{"compound": "Sr2CaMg3", "space_group": "P4/mmm", "method": "DFT (PBEsol)", "unit cell volume (6 atoms) [Å³]": 201.3}
{"compound": "Mg3Rh", "space_group": "No. 185", "method": "r2SCAN meta-GGA", "unit cell volume [Å³]": 442.6, "number of formula units Z": 6}